{"formula": "Ba2PdO3", "sg": "No. 71", "xc": "r²SCAN", "magnetic moment [μB/formula unit]": 0.00}
{"formula": "CdVO3Cl", "sg": "No. 12", "xc": "r2SCAN+rVV10", "net moment [μB/formula unit]": 0.00}
{"formula": "YSc2Ga4", "sg": "No. 139", "xc": "r²SCAN", "net moment m per formula unit [μB]": 0.00}
{"formula": "Sr8Pt7SnTe8O48", "sg": "No. 149", "xc": "r2SCANh", "total magnetic moment [μB per formula unit]": 0.00}
{"formula": "marcasite-type NaO2", "xc": "r²SCAN", "total spin moment [μB/formula unit]": 0.00}
{"formula": "TiAl", "sg": "Fd-3m", "xc": "r²SCAN", "remark": "another spin order may be lower", "magnetic moment per formula unit [μB]": 1.42}
{"formula": "NbFeSb", "sg": "F-43m", "xc": "PBE", "net magnetic moment [μB/formula unit]": 0.00}
{"formula": "CsCoF3", "sg": "P63/mmc", "xc": "r2SCAN+SOC", "magnetic moment [μB/formula unit]": 3.00}
{"formula": "X2-Sc2SiO5", "xc": "PBE0", "magnetic moment [μB per formula unit]": 0.00}
{"formula": "ScTeI7", "sg": "P21/c", "xc": "r2SCAN+rVV10", "total spin moment per formula unit [μB]": 0.00}
{"formula": "LuCCl", "sg": "C2/m", "xc": "r²SCAN", "magnetic moment [μB/formula unit]": 0.00}
{"formula": "CePO4", "sg": "No. 88", "xc": "r2SCAN+U", "remark": "the magnetic order is undecided", "total magnetic moment [μB/formula unit]": 1.00}
{"formula": "Cs2RbYCl6", "sg": "Fm-3m", "xc": "r2SCAN+rVV10", "magnetic moment [μB per formula unit]": 0.00}
{"formula": "RbCuBr3", "sg": "No. 60", "xc": "r2SCAN+rVV10", "total magnetic moment per formula unit [μB]": 0.00}
{"formula": "CuThNTe", "sg": "No. 129", "xc": "r²SCAN", "magnetic moment per formula unit [μB]": 0.00}
{"formula": "Fe2PtNi", "sg": "No. 47", "xc": "PBEsol", "net moment per formula unit [μB]": 6.44}